When La6(B3O9)(BO3)3 in Pm is calculated with DFT (r2SCAN), the E_form is -3.30 eV per atom.
We ran DFT (r2SCAN) on Bi2 Pd8 Se1 in Immm and found that its E_form is -0.19 eV per atom.